r2SCAN run on Ni₁₃Ga₉ with Sn substituted for 4 of the 9 Ga atoms finished: volume change on forming from the elements = -16.05 %, heat of formation = -0.2987 eV/atom, energy above competing phases = 0.0286 eV/atom
r2SCAN run on CuSn with Bi substituted for 2 of the 10 Sn atoms finished: volume change on forming from the elements = -6.04 %, heat of formation = -0.00375 eV/atom, energy above competing phases = 0.037 eV/atom
r2SCAN run on Au5Sn with Zn on 4 of 20 Au sites and Al on 1 of 4 Sn sites (remark: it fails the test of stability) finished: volume change on forming from the elements = 0.04 %, heat of formation = -0.1301 eV/atom, energy above competing phases = 0.0549 eV/atom
r2SCAN run on AuSn₂ with Pt substituted for 2 of the 8 Au atoms finished: volume change on forming from the elements = 0.69 %, heat of formation = -0.2547 eV/atom, energy above competing phases = 0.0045 eV/atom
r2SCAN run on Cu₁₀Sn₃ with Au substituted for 2 of the 20 Cu atoms finished: volume change on forming from the elements = -8.09 %, heat of formation = -0.00864 eV/atom, energy above competing phases = 0.039 eV/atom